DFT results

formula & space group & case & functional & result \\
\hline
rhombohedral CsGeBr$_3$ & - & - & r2SCAN+rVV10 & volumetric mass density 4.24 g/cm^3; energy above the convex hull of competing phases -28 meV atom⁻¹; E$_{coh}$ 3.10 eV per atom \\
Al$_2$Se$_2$S & C2/m & - & r2SCAN+rVV10 & elastic modulus c$_{11}$ 37.2 GPa; elastic modulus c$_{12}$ 12.2 GPa; elastic modulus c$_{13}$ 5.4 GPa; elastic modulus c$_{22}$ 126 GPa; elastic modulus c$_{23}$ 16.1 GPa; elastic modulus c$_{33}$ 112 GPa \\
MnLa$_3$Si$_2$ & Pnma & - & DFT (r2SCAN) & electric field gradient (EFG) V$_{zz}$ at manganese nuclei 6.89 ×10²¹ V/m²; quadrupole asymmetry parameter for manganese 0.27; absolute value of the nuclear quadrupole coupling constant of manganese 55.0 MHz; highest ν$_{NQR}$(Mn) 16.3 MHz \\
MoP & P6$_3$/mmc & -2% equibiaxial strain in (0001) & WC & density of states within about 0.2 eV of the Fermi energy 0.430 states/eV per atom; average Fermi velocity 5.946 10⁵ m/s \\
ErNaCs$_2$Cl$_6$ & Fm$\bar{3}$m & zirconium substitutional on erbium & r2SCAN+rVV10 with HSE06 band edges & zero-phonon line energy E$_{ZPL}$ for capture of a hole by the defect with charge 0 4.13 eV; relaxation energy for hole capture in charge state 0 0.82 eV; average vibrational quantum for hole capture by a center of charge 0 31 meV; lower bound on the Huang–Rhys factor S for hole capture in charge state 0 26.4; crossing-point barrier for nonradiative multiphonon hole capture by the center in charge state 0 3.31 eV; emission peak energy for radiative hole capture in charge state 0 3.31 eV \\
NpI$_2$Cl$_5$ & P$\bar{1}$ & - & r2SCAN+rVV10 & d$_{NN}$(Np–Cl) 2.51 Å; shortest I–I distance 2.69 Å \\
ScY$_2$Te$_4$ & C2/m & - & r2SCAN+rVV10 & elastic modulus c$_{46}$ 8.6 GPa \\
HgGeSb$_2$ & I$\bar{4}$2d & - & r2SCAN+rVV10 & reflectivity at 450 nm 49 %; reflectivity at 550 nm 44 %; reflectivity at 633 nm 40 %; reflectivity at 650 nm 39 % \\